Simulation summary

When Ru$_{3}$NiZn$_{2}$Ca$_{4}$ (Cm, no. 8) is calculated with r²SCAN, the unit cell volume is 403.9 Å³ and the number of atoms in the cell is 20.